Simulation summary

* PdSi (space group P213): DFT-PBEsol cell volume 112.0 Å³, number of formula units Z 4
* Ta3In2C2 (space group R-3m): DFT (r2SCAN) cell volume (hexagonal axes) 323.8 Å³, number of formula units Z 3, volume per atom 15.42 Å³
* hexagonal Mn3As (space group P6322): MACE-MPA-0 (machine-learned potential) (remark: not the ground state; doubtful: it relaxed to a cell whose proportions differ from the given one's by over 8%) cell volume 116.5 Å³, number of atoms in the cell 8, volume per atom 14.56 Å³
* half-Heusler MgAuSn: DFT-PBE cell volume (Z = 4) 275.3 Å³